Computed values

Within rVV10, a 2D sheet of InClBr₂ (space group P1) (number of layers: 1) is found to have a cleavage energy of 0.22 J/m2.

Within rVV10, a 2D sheet of Bi₂S₂Te (space group R3̄m) (3 ML) is found to have a cleavage energy of 0.40 J/m2.

A 2D sheet of VSe₂H (space group R3m) (5 ML) was studied in r²SCAN+D3(BJ), where its cleavage energy equals 0.50 J/m2.

A 2D sheet of HfSnS₂Te₂ (space group P2/m) (number of layers: 1) was studied in r²SCAN+D3(BJ), where its cleavage energy equals 0.31 J/m2.